r²SCAN gives LiZrNiIn (F-43m) a unit cell volume of 251.7 Å³ and a number of formula units Z of 4. PET-MAD-S 1.6+D3(BJ) (machine-learned potential) gives CdZnGe2As4 (I-4) a unit cell volume of 376.6 Å³ and a number of formula units Z of 2. r²SCAN predicts that Sc<sub>3</sub>S<sub>4</sub> (No. 12) has a unit cell volume of 282.1 Å³ and a number of atoms in the cell of 14. HSE06+D3 gives rock-salt CaO (Fm-3m) a unit cell volume (Z = 4) of 106.3 Å³. r²SCAN+U predicts that Ba<sub>3</sub>Ni<sub>2</sub>O<sub>5</sub> (No. 64) has a unit cell volume (Z = 4) of 689.6 Å³. r²SCAN gives ZrSn<sub>3</sub>O<sub>8</sub> (No. 8) a unit cell volume of 343.9 Å³ and a number of formula units Z of 2. PBEsol predicts that CoGe (No. 221) has a unit cell volume of 23.95 Å³ and a number of atoms in the cell of 2. PBEsol predicts that ordered In<sub>0.25</sub>Al<sub>0.75</sub>As<sub>0.875</sub>P<sub>0.125</sub> (No. 156) has a unit cell volume of 381.5 Å³ and a number of atoms in the cell of 16. r²SCAN predicts that KCo<sub>2</sub>Sb<sub>2</sub> (No. 139) has a unit cell volume (10 atoms) of 242.0 Å³. PBE gives TiSiSe<sub>4</sub> (No. 3) a unit cell volume of 666.7 Å³ and a number of atoms in the cell of 18. r²SCAN predicts that SrZnS2 (Pca21) has a unit cell volume (Z = 16) of 1535 Å³. GFN1-xTB (tight binding) predicts that LiPd<sub>7</sub> (No. 225) has a unit cell volume (Z = 4) of 490.2 Å³.